Task: estimate the GGA-PBEsol result for pyrite-type platinum diantimonide.
Answer: density of states within about 0.4 eV of the Fermi level 0.176 states/eV per atom, shear modulus (Hill average) 61.69 GPa, Young's modulus (Hill average) 158.3 GPa, elastic constant C11 235.6 GPa, elastic constant C12 64.32 GPa and elastic constant C44 49.42 GPa
In experiments on it, the C11 is 260 GPa (pyrite, single crystal, 298 K, ultrasonic pulse-echo), the C12 is 68 GPa (pyrite, single crystal, 298 K, ultrasonic pulse-echo) and the C44 is 59 GPa (pyrite, single crystal, 298 K, ultrasonic pulse-echo).

Q: What does r2SCAN linear response give for AgIr(PO4)2 (C2/m)?
A: The Curie-Weiss temperature by linear response is -12 K.

Q: What does GGA-PBEsol give for ordered Mg0.5Zn0.5O (P4/mmm) (+2.4% isotropic strain within the (110) plane)?
A: The lowest optical phonon at the zone centre (negative if imaginary) is 151.3 cm⁻¹, the mean lattice thermal conductivity at 300 K is 11.58 W/(m K), the lattice thermal conductivity across the c axis at 300 K is 12.15 W/(m K), the lattice thermal conductivity along the c axis at 300 K is 10.44 W/(m K) and the mean lattice thermal conductivity at 300 K with a single isotope of each element is 11.79 W/(m K).

Q: What does r2SCAN meta-GGA give for a CsLaAu4(0001) slab (P6/mmm)?
A: The work function is 1.28 eV.